Computed values

With HSE06+SOC, we obtain for holes in sulvanite copper niobium sulfide (P4̄3m, no. 215) a peak relaxation-time-normalized power factor at 300 K of 16 ×10¹⁰ W/(m K² s), a peak relaxation-time-normalized power factor at 600 K of 41 ×10¹⁰ W/(m K² s) and a peak relaxation-time-normalized power factor at 900 K of 58 ×10¹⁰ W/(m K² s). With HSE06+SOC, we obtain for electrons in SrMg₂Ga₂N₄ (Cm, no. 8) a peak relaxation-time-normalized power factor at 300 K of 1.9 ×10¹⁰ W/(m K² s), a peak relaxation-time-normalized power factor at 600 K of 5.3 ×10¹⁰ W/(m K² s) and a peak relaxation-time-normalized power factor at 900 K of 9.5 ×10¹⁰ W/(m K² s). Calculations on electrons in FeZrTe (F-43m) with HSE06+SOC yield a peak relaxation-time-normalized power factor at 300 K of 35 ×10¹⁰ W/(m K² s), a peak relaxation-time-normalized power factor at 600 K of 90 ×10¹⁰ W/(m K² s) and a peak relaxation-time-normalized power factor at 900 K of 130 ×10¹⁰ W/(m K² s). With r2SCAN+SOC, we obtain for holes in CaMg₂As₂ (P3̄m1, no. 164) a peak relaxation-time-normalized power factor at 300 K of 5.2 ×10¹⁰ W/(m K² s), a peak relaxation-time-normalized power factor at 600 K of 20 ×10¹⁰ W/(m K² s) and a peak relaxation-time-normalized power factor at 900 K of 39 ×10¹⁰ W/(m K² s). With HSE06+SOC, we obtain for electrons in Ag2CdSnSe3S (Cm) a peak relaxation-time-normalized power factor at 300 K of 1.3 ×10¹⁰ W/(m K² s), a peak relaxation-time-normalized power factor at 600 K of 3.6 ×10¹⁰ W/(m K² s) and a peak relaxation-time-normalized power factor at 900 K of 6.4 ×10¹⁰ W/(m K² s). With HSE06+SOC, we obtain for holes in InSbSe3 (Cmc21) a peak relaxation-time-normalized power factor at 300 K of 10 ×10¹⁰ W/(m K² s), a peak relaxation-time-normalized power factor at 600 K of 28 ×10¹⁰ W/(m K² s) and a peak relaxation-time-normalized power factor at 900 K of 42 ×10¹⁰ W/(m K² s). With r2SCAN+SOC, we obtain for electrons in Cd₂Sn₂SbAs₃ (C2, no. 5) (remark: The undoped crystal's own electrons and holes change the coefficient by 10 μV/K or more up to 10¹⁸ per cm³ at 300 K, up to 10¹⁸ at 600 K and up to 10¹⁹ at 900 K, and the second set's often at heavier doping and lower temperature too. Those values hang on the gap, and on giving electrons and holes the same relaxation time. r2SCAN usually makes a gap too narrow. HSE06 gives these bands a gap of 0.11 eV) a peak relaxation-time-normalized power factor at 300 K of 0.77 ×10¹⁰ W/(m K² s), a peak relaxation-time-normalized power factor at 600 K of 4.6 ×10¹⁰ W/(m K² s) and a peak relaxation-time-normalized power factor at 900 K of 13 ×10¹⁰ W/(m K² s). Calculations on electrons in AuInGeS₃ (Cmcm, no. 63) with HSE06+SOC yield a maximum S²σ/τ at 300 K for abs(S) ≥ 100 μV/K of 5.3 ×10¹⁰ W/(m K² s) and a maximum S²σ/τ at 600 K for abs(S) ≥ 100 μV/K of 19 ×10¹⁰ W/(m K² s). Calculations on electrons in PbFCl-type barium fluoride chloride with r2SCAN+SOC yield a peak relaxation-time-normalized power factor at 300 K of 3.4 ×10¹⁰ W/(m K² s), a peak relaxation-time-normalized power factor at 600 K of 9.4 ×10¹⁰ W/(m K² s) and a peak relaxation-time-normalized power factor at 900 K of 17 ×10¹⁰ W/(m K² s). With r2SCAN+SOC, we obtain for electrons in ordered Ga₀.₇₅Al₀.₂₅P (P4̄3m, no. 215) a maximum S²σ/τ at 600 K for abs(S) ≥ 100 μV/K of 49 ×10¹⁰ W/(m K² s). With HSE06+SOC, we obtain for electrons in copper zinc silicon selenide (I4̄2m, no. 121) a peak relaxation-time-normalized power factor at 300 K of 3.6 ×10¹⁰ W/(m K² s), a peak relaxation-time-normalized power factor at 600 K of 13 ×10¹⁰ W/(m K² s) and a peak relaxation-time-normalized power factor at 900 K of 27 ×10¹⁰ W/(m K² s). With HSE06+SOC, we obtain for holes in SrCaGaGeN (P21/m) a peak relaxation-time-normalized power factor at 300 K of 7.2 ×10¹⁰ W/(m K² s), a peak relaxation-time-normalized power factor at 600 K of 23 ×10¹⁰ W/(m K² s) and a peak relaxation-time-normalized power factor at 900 K of 40 ×10¹⁰ W/(m K² s). With HSE06+SOC, we obtain for holes in Cu₂InAlS₄ (I4̄2m, no. 121) a maximum S²σ/τ at 300 K for abs(S) ≥ 100 μV/K of 15 ×10¹⁰ W/(m K² s). Calculations on holes in NdPdAs (P6₃/mmc, no. 194) with r2SCAN+SOC (remark: The undoped crystal's own electrons and holes change the coefficient by 10 μV/K or more up to 10²⁰ per cm³ at 300 K, up to 10²¹ at 600 K and up to 10²¹ at 900 K, and the second set's often at heavier doping and lower temperature too. Those values, of which some even have their sign reversed, hang on the overlap, and on giving electrons and holes the same relaxation time. r2SCAN can close a real gap. In the DFT code and without spin-orbit coupling, HSE06 gives these bands no gap) yield a peak relaxation-time-normalized power factor at 300 K of 0.89 ×10¹⁰ W/(m K² s), a peak relaxation-time-normalized power factor at 600 K of 2.1 ×10¹⁰ W/(m K² s) and a peak relaxation-time-normalized power factor at 900 K of 2.4 ×10¹⁰ W/(m K² s). Calculations on electrons in Ba₄Bi₂O₉ (P1̄, no. 2) with r2SCAN+SOC yield a peak relaxation-time-normalized power factor at 300 K of 3.6 ×10¹⁰ W/(m K² s), a peak relaxation-time-normalized power factor at 600 K of 8.3 ×10¹⁰ W/(m K² s) and a peak relaxation-time-normalized power factor at 900 K of 12 ×10¹⁰ W/(m K² s). With HSE06+SOC, we obtain for electrons in tetragonal stannous oxide a peak relaxation-time-normalized power factor at 300 K of 5.0 ×10¹⁰ W/(m K² s), a peak relaxation-time-normalized power factor at 600 K of 14 ×10¹⁰ W/(m K² s) and a peak relaxation-time-normalized power factor at 900 K of 25 ×10¹⁰ W/(m K² s). Calculations on electrons in BaTiOF₄ (Pbcm, no. 57) with HSE06+SOC yield a peak relaxation-time-normalized power factor at 300 K of 13 ×10¹⁰ W/(m K² s), a peak relaxation-time-normalized power factor at 600 K of 14 ×10¹⁰ W/(m K² s) and a peak relaxation-time-normalized power factor at 900 K of 13 ×10¹⁰ W/(m K² s). Calculations on electrons in GaAl2Te3 (C2/m) with r2SCAN+SOC yield a maximum S²σ/τ at 300 K for abs(S) ≥ 100 μV/K of 17 ×10¹⁰ W/(m K² s). With HSE06+SOC, we obtain for holes in barium hypophosphite (Ccce, no. 68) a peak relaxation-time-normalized power factor at 300 K of 8.2 ×10¹⁰ W/(m K² s), a peak relaxation-time-normalized power factor at 600 K of 16 ×10¹⁰ W/(m K² s) and a peak relaxation-time-normalized power factor at 900 K of 21 ×10¹⁰ W/(m K² s). With r2SCAN+SOC, we obtain for holes in Cs₃TiF₇ (P4/mbm, no. 127) a peak relaxation-time-normalized power factor at 600 K of 36 ×10¹⁰ W/(m K² s) and a peak relaxation-time-normalized power factor at 900 K of 36 ×10¹⁰ W/(m K² s). Calculations on electrons in Ba₃Sr₂CaTe₆ (C2/m, no. 12) with r2SCAN+SOC yield a peak relaxation-time-normalized power factor at 300 K of 10 ×10¹⁰ W/(m K² s), a peak relaxation-time-normalized power factor at 600 K of 28 ×10¹⁰ W/(m K² s) and a peak relaxation-time-normalized power factor at 900 K of 47 ×10¹⁰ W/(m K² s). Calculations on holes in LiMgVO4 (Cmcm) with r2SCAN+SOC yield a peak relaxation-time-normalized power factor at 300 K of 12 ×10¹⁰ W/(m K² s), a peak relaxation-time-normalized power factor at 600 K of 33 ×10¹⁰ W/(m K² s) and a peak relaxation-time-normalized power factor at 900 K of 47 ×10¹⁰ W/(m K² s). Calculations on holes in barium hexafluoronickelate(IV) (R3̄m, no. 166) with r2SCAN+U+SOC yield a peak relaxation-time-normalized power factor at 300 K of 10 ×10¹⁰ W/(m K² s), a peak relaxation-time-normalized power factor at 600 K of 19 ×10¹⁰ W/(m K² s) and a peak relaxation-time-normalized power factor at 900 K of 21 ×10¹⁰ W/(m K² s). Calculations on holes in Na₂C₆O₄Br₂·4H₂O (P1̄, no. 2) with HSE06+SOC yield a peak relaxation-time-normalized power factor at 300 K of 15 ×10¹⁰ W/(m K² s), a peak relaxation-time-normalized power factor at 600 K of 14 ×10¹⁰ W/(m K² s) and a peak relaxation-time-normalized power factor at 900 K of 13 ×10¹⁰ W/(m K² s).